crystal; symmetry; theory; result
CsRbSe2; Pmc2_1; r2SCAN+rVV10; "cell volume 278.2 Å³; number of formula units Z 2"
Sr2Ni2SnSi3; Cm; HSE06; cell volume (32 atoms) 628.1 Å³
LaMoN2; R-3m; PBEsol; "cell volume (hexagonal axes, Z = 3) 151.3 Å³; volume per atom 12.61 Å³"
LuY3Ag2; P4/mmm; MACE-MPA-0 (machine-learned potential); cell volume (Z = 1) 160.3 Å³
Sr4GeSeCl2; P2/m; r²SCAN; cell volume (Z = 1) 253.8 Å³
Li4B2O5; C2/c; MACE-MPA-0 (machine-learned potential); "cell volume (Z = 4) 410.7 Å³; volume per atom 9.334 Å³"
Ag15CuCd8Ge8Se32; P1; HSEsol; "cell volume 1634 Å³; number of atoms in the cell 64"
SmTl2; Cmmm; r²SCAN; "cell volume 331.1 Å³; number of formula units Z 4"